[DFT-r2SCAN] PrS3Tm [P2_1/m]: unit cell volume (Z = 8) = 920.0 Å³